First-principles data

[r2SCAN] ScIrS3 (R-3): magnetic moment = 0.00 μB/formula unit